DFT results

Compound & Symmetry & System & Functional & Remark & Result \\
\hline
Cd4ZnS5 & I-4m2 & -0.8% biaxial strain in the (001) plane & HSE & doubtful & optical extinction coefficient at a wavelength of 589 nm 0.001 \\
Ba3Mg2Al7 & C2/m & Li_Mg, 1 in 6 & MS-B86bl & doubtful: it includes the strain energy of another functional's geometry & energy of substitution -0.09 eV \\
Sr3CuTe2O9 & P-3m1 & - & r²SCAN & - & elastic constant C11 200 GPa; elastic constant C12 102 GPa; elastic constant C13 89.0 GPa; elastic constant C33 222 GPa; elastic constant C44 34.5 GPa; elastic constant C14 18.3 GPa \\
Ta2NbB2 & P4/mbm & - & r²SCAN & - & smallest boron–boron separation d_min 1.87 Å; NN Ta–B separation 2.45 Å; NN Nb–B separation 2.52 Å \\
PbFe12O19 & P6_3/mmc & - & GGA-PBE & - & heat of formation -1.24 eV atom⁻¹ \\
In3Ga3N5As & P3m1 & - & r²SCAN & - & cell volume per atom 15.2 Å3/atom \\
Ag3Cd2PuO6 & C2/m & - & r²SCAN & - & heat of formation -1.36 eV atom⁻¹ \\
Ba2ThF8 & I4/mmm & - & r²SCAN & - & cell volume per atom 20.6 Å3/atom \\
Sr2OIF & Cmme & - & r2SCAN+rVV10 & - & electron mass parallel to the a-axis 0.33 m0; me* along c 0.34 m0; electron mass parallel to the b-axis 1.4 m0 \\
HoIr3B2 & P6/mmm & - & r²SCAN & - & ηQ(B) 0.00 \\
TiNi6Zn & P4/mmm & - & r²SCAN & - & electric field gradient (EFG) Vzz at titanium nuclei -1.57 ×10²¹ V/m²; ηQ(Ti) 0.00; absolute value of the nuclear quadrupole coupling constant of titanium 9.40 MHz; highest pure quadrupole resonance frequency of titanium 2.02 MHz; electric field gradient (EFG) Vzz at zinc nuclei 0.76 ×10²¹ V/m²; ηQ(Zn) 0.00 \\
ScAl3N4 & Cm & p-type carriers & HSE06+SOC & - & S (300 K, doping 1e+18 cm⁻³) 774 μV K⁻¹; S (300 K, doping 1e+19 cm⁻³) 576 μV K⁻¹; S (300 K, doping 1e+20 cm⁻³) 378 μV K⁻¹; S (300 K, doping 1e+21 cm⁻³) 186 μV K⁻¹ \\
PbMgSn3Se2Te3 & Amm2 & +1% biaxial strain in the (001) plane & r²SCAN & - & cell volume per atom 30.5 Å3/atom \\
ZrTiMn4 & C2/m & - & r²SCAN & - & cell volume per atom 15.4 Å3/atom \\
Os(0001) on Mo-ended Mo3Si(110) (A15 structure) & - & - & r2SCAN+rVV10 & - & interface separation energy 5.12 J/m²; adhesion energy Wad (capped at twice the metal's surface energy) 5.12 J/m²; angle of contact 66 degrees; equilibrium interface separation deq 1.82 Å \\
Y2Zn3Al & Cm & - & r²SCAN & - & absorptive part of the interband relative permittivity at 3 eV 12; absorptive part of the interband relative permittivity at 5 eV 7.8 \\